Calculated properties

* RuAs4 in P-1: r²SCAN+rVV10 mass per unit volume 7.06 g/cm^3, decomposition energy ΔEd (compound minus competing phases) 30 meV/atom, cohesive energy (E_coh) 4.04 eV per atom
* AgS2Y in C2, No. 5, (100) slab, 13.3 Å slab: r²SCAN+D3(BJ)-ATM surface energy per unit area 0.74 J m⁻²
* Mg8AgAu2 in C2/m: r2SCAN atomic volume 20.9 Å3/atom
* non-crystalline Zr2Al2O7, As substituting for Al (As_Al): HSE06 (remark: this method missed its lab check; a learned potential made the glass; only 3 of 6 sites gave a value) standard deviation of the site distribution of vertical levels for the +2 to +1 transition, referenced to the valence band top 0.15 eV
* CuPt2Ta in Pmmn, No. 59: r2SCAN σ_abs/V for a small spherical nanoparticle in water at λ = 400–700 nm 9.8 μm²/μm³, σ_abs/V for a small spherical nanoparticle in water at λ = 700–1350 nm 4.0 μm²/μm³
* monoclinic hafnium oxide, Pd interstitial defect (Pd_i): HSE06 E_ZPL (hole capture, initial charge +1) 2.92 eV, E_rel (h⁺ capture at q = +1) 1.42 eV, average phonon energy ⟨ħω⟩ for hole trapping at a defect of charge +1 57 meV, S (Huang–Rhys, lower bound) for h⁺ capture at q = +1 24.8, classical hole capture barrier (q = +1) 0.40 eV, free-to-bound emission peak (radiative hole capture, initial q = +1) 1.50 eV
* yttrium aluminium monoclinic (YAM), Ca substituting for Y (Ca_Y): the study of a defect (r²SCAN, along one configuration coordinate) defect Huang-Rhys factor S 24.3, room-temperature linewidth of the acceptor emission band 0.738 eV
* MnS3V in P2_1/m, No. 11: r2SCAN Mn-site Vzz -0.20 ×10²¹ V/m², ηQ(Mn) 0.37, Mn quadrupolar coupling constant CQ (absolute value) 1.63 MHz, highest nuclear quadrupole resonance frequency of manganese 0.475 MHz, V-site Vzz 2.00 ×10²¹ V/m², ηQ(V) 0.57
* C2ReY2 in Pnma, No. 62: r2SCAN σ_abs/V for a small spherical nanoparticle in water at λ = 400–700 nm 15 μm²/μm³, σ_abs/V for a small spherical nanoparticle in water at λ = 700–1350 nm 6.8 μm²/μm³
* B2HoNi2 in C2/c, No. 15: r2SCAN nearest-neighbour spacing d(B–B) 1.75 Å, shortest Ni–B bond length 2.01 Å, shortest Ho–B bond length 2.68 Å
* As3Be2Ge2P in C2, No. 5: HSE06 + SOC intrinsic thermopower at 600 K 71 uV/K, intrinsic thermopower at 900 K 63 uV/K
* LaZn3As3 in Ama2: r²SCAN shifted to the HSE06 gap index of refraction for a-polarized light (589 nm) 4.76, index of refraction along b at a wavelength of 589 nm 4.34, refractive index along the c axis at 589 nm 4.55